Simulation summary

Calculations on tetragonal LaFeGeN (P4/nmm, No. 129) with r2SCAN yield a mean imaginary part of the interband dielectric function from 800 to 2500 nm of 8.5.
Calculations on rhombohedral Cs4IrH6 (R-3c, No. 167) with r2SCAN+rVV10 yield a mean imaginary part of the interband dielectric function from 800 to 2500 nm of 1.8.